Calculated properties

Nb₅CN₄ [R3̄m], at 5 gigapascals by SevenNet-0 (machine-learned potential) => atomic volume 10.9 Å3/atom
Sn₂GeSiO₈ [C2], Sb_Sn defect, 1/4 substitution by GGA-PBEsol => total spin magnetic moment of the cell 1 μ_B, highest spin magnetic moment among all atomic sites 0.192 μ_B
FePt₄ [R3̄m] by r2SCAN meta-GGA => CIELAB lightness L* 87, a* coordinate in CIELAB color space 1, color parameter b* 5, C* (CIELAB color) 5
K₃La₂CeS₆ [C2/m] by r2SCAN+rVV10 => formation energy relative to the convex hull 0.0 meV/atom, cohesive energy 5.02 eV/atom, mass density 3.54 g cm⁻³
Ti₄CrRu₃ [P4/mmm] by r2SCAN meta-GGA => Ti 3d partial density of states at the Fermi level per eV per Ti atom 0.47, Cr 3d partial density of states at the Fermi level per eV per Cr atom 0.90, Ru 4d partial density of states at the Fermi level per eV per Ru atom 0.17
Rb₂CuTaSe₄ [Fddd] by r2SCAN+rVV10 => axial strain εa (%) at a volume strain of 1% 0.10, percent change in lattice parameter b per 1% change in volume 0.49, Δc/c (%) per 1% ΔV/V 0.41
Ca3Mg2Al [P4/mmm] by DFT-LDA => near-Fermi-level density of states (DOS, window half-width ≈ 0.2 eV) 0.724 states/eV per atom
amorphous LaSiO (atomic ratio La:Si:O = 18.2:18.2:63.6), Nᵢ defect, site-averaged, electron reservoir at the VBM and atomic reservoir of N₂ molecules by HSE06 hybrid DFT (remark: this method failed its lab check; a learned potential made the glass) => E_f (q = +1) 0.72 eV, E_f (q = 0) 3.36 eV, E_f (q = -1) 6.45 eV, E_f (q = -2) 10.22 eV, E_f (q = -3) 12.97 eV
Ga5Ge [Cmmm] by r2SCAN meta-GGA => ħω_p 10.64 eV, rms electron group velocity at EF 14.9 ×10⁵ m/s, ρ0λ product 6.80 ×10⁻¹⁶ Ω m², min. plasma freq. 10.48 eV, largest principal plasma frequency 10.74 eV, ρλ product along the best axis 6.67 ×10⁻¹⁶ Ω m²
I-42d ZnSiAs2(110) on Ia-3 La2O3(110) by r2SCAN+rVV10 => interface separation energy 1.60 J m-2, shortest distance across the interface 1.65 Å, interface dipole (ID) 3.24 eV
Ni₆AsTe₂ [I4mm] by r2SCAN meta-GGA => CIELAB lightness L* 76, a* coordinate in CIELAB color space 2, color parameter b* 10, C* (CIELAB color) 10
Na₃U₂VSe₆ [C2/m] by r2SCAN meta-GGA => conduction-band effective mass along b 4.4 m_e, effective mass of electrons at an angle of 8° to the normal of the (100) plane 9.2 m_e, effective mass mn* for electrons 8° away from the c axis 39 m_e